VSCl (space group I41md); a test of r2SCAN+rVV10's magnetic order (no splitting calculated) (remark: not an altermagnet); average altermagnetic spin splitting (HSE06): 0.000 eV
triclinic Gd₃Y₁₃O₂₄ (space group P1, #1); a test of r2SCAN's magnetic order (no splitting calculated) (remark: not an altermagnet); average altermagnetic spin splitting (HSE06): 0.000 eV